DFT results

Formula & Symmetry & Theory & Remark & Result \\
\hline
Cu₃LaSc & Cmcm & r2SCAN meta-GGA & metallic, and in good metals electrons carry most of the heat & bulk modulus divided by modulus of rigidity 4.48; longitudinal wave velocity 3.93 km s⁻¹; transverse sound velocity 1.63 km s⁻¹; Debye sound velocity v$_D$ 1.85 km s⁻¹; Debye characteristic temperature 205 K; κ$_{min}$ 0.56 W/m·K \\
NaAl(CN$_2$)$_2$ & Pbcn, #60 & r2SCAN meta-GGA & - & calculated lowest direct bandgap 4.14 eV \\